DFT results

- Ca2Zn3Ga in Fmmm: DFT (r2SCAN) V/N 21 Å^3/atom